DFT results

Crystal & Symmetry & Theory & Calculated gap of one spin [eV] \\
\hline
Sr2LaMn2O7 & I4/mmm & DFT-HSE06 & 4.17 \\
GaMnCa2Se5 & No. 36 & DFT-HSE06 & 2.38 \\
Co2Rb3Br8 & No. 166 & DFT-HSE06 & 3.98 \\
Hg2BaLiF8 & No. 2 & DFT-HSE06 & 4.74 \\
Eu2NaO3 & No. 71 & DFT-HSE06 & 5.54 \\
NpMn2Li3Se6 & No. 12 & DFT-HSE06 & 2.90 \\
Ag2LaF6 & No. 12 & DFT-HSE06 & 5.18 \\
Pu3PaRb4S8 & No. 166 & DFT-HSE06 & 3.87 \\
Ba5Sr2Ta3O15 & I4 & DFT-HSE06 & 5.71 \\
Cs2Cu3ScF12 & C2/m & DFT-HSE06 & 4.83 \\
BiPdF6 & Fm-3m & DFT-HSE06 & 2.88 \\
V2CoF9 & No. 5 & DFT-HSE06 & 3.77 \\
Cr2MnMgSe6 & No. 146 & DFT-HSE06 & 2.22 \\
KTl2ReBr8 & P2/m & DFT-HSE06 & 1.65 \\